DFT results

Ca₂In₇Sn₂ (space group C2/m, #12)
functional: r²SCAN
plasma frequency: 4.85 eV
rms Fermi velocity: 7.66 ×10⁵ m/s
resistivity times mean free path: 17.3 ×10⁻¹⁶ Ω m²
lowest plasma frequency: 4.57 eV
highest plasma frequency: 5.20 eV
resistivity times mean free path along best axis: 15.2 ×10⁻¹⁶ Ω m²

Y₇InS₅ (space group Cmcm, #63)
functional: r²SCAN
plasma frequency: 2.55 eV
rms Fermi velocity: 3.45 ×10⁵ m/s
resistivity times mean free path: 28.3 ×10⁻¹⁶ Ω m²
lowest plasma frequency: 1.99 eV
highest plasma frequency: 2.95 eV
resistivity times mean free path along best axis: 20.7 ×10⁻¹⁶ Ω m²

Y₄GeP₃ (space group Pm3̄m, #221)
functional: r²SCAN
plasma frequency: 3.35 eV
rms Fermi velocity: 6.09 ×10⁵ m/s
resistivity times mean free path: 27.0 ×10⁻¹⁶ Ω m²

VFe₃Co (space group P2₁/m, #11)
functional: r²SCAN
plasma frequency: 3.95 eV
rms Fermi velocity: 3.87 ×10⁵ m/s
resistivity times mean free path: 13.0 ×10⁻¹⁶ Ω m²
lowest plasma frequency: 3.60 eV
highest plasma frequency: 4.16 eV
resistivity times mean free path along best axis: 11.9 ×10⁻¹⁶ Ω m²

Na₂Au₂Zn (space group Immm, #71)
functional: r²SCAN
plasma frequency: 6.41 eV
rms Fermi velocity: 11.2 ×10⁵ m/s
resistivity times mean free path: 13.7 ×10⁻¹⁶ Ω m²
lowest plasma frequency: 4.68 eV
highest plasma frequency: 7.45 eV
resistivity times mean free path along best axis: 10.6 ×10⁻¹⁶ Ω m²

Y₅Rh₂Te (space group I4/mcm, #140)
functional: r²SCAN
plasma frequency: 1.94 eV
rms Fermi velocity: 1.98 ×10⁵ m/s
resistivity times mean free path: 29.1 ×10⁻¹⁶ Ω m²
lowest plasma frequency: 1.80 eV
highest plasma frequency: 2.21 eV
resistivity times mean free path along best axis: 23.4 ×10⁻¹⁶ Ω m²

NbRhPt₃ (space group Cmcm, #63)
functional: r²SCAN
plasma frequency: 3.40 eV
rms Fermi velocity: 2.76 ×10⁵ m/s
resistivity times mean free path: 13.5 ×10⁻¹⁶ Ω m²
lowest plasma frequency: 2.94 eV
highest plasma frequency: 3.63 eV
resistivity times mean free path along best axis: 11.9 ×10⁻¹⁶ Ω m²

YNiIn₆ (space group P4/mmm, #123)
functional: r²SCAN
plasma frequency: 4.50 eV
rms Fermi velocity: 7.23 ×10⁵ m/s
resistivity times mean free path: 19.9 ×10⁻¹⁶ Ω m²